Computed values

Ca1 F8 In2 [C2/m], antisite Ca on the In sublattice (Ca(In)) by r2SCAN with HSE06 band edges (remark: further charges may be stable) => zero-phonon line (ZPL) for electron capture at q = 0 4.94 eV, relaxation energy E_rel (electron capture, initial charge 0) 2.62 eV, average phonon energy ⟨ħω⟩ for electron trapping at a defect of charge 0 55 meV, lower bound on the Huang–Rhys factor S for electron capture in charge state 0 47.7, classical electron capture barrier ΔE_b (initial charge 0) 0.52 eV, vertical emission energy for radiative electron capture by the 0 state 2.32 eV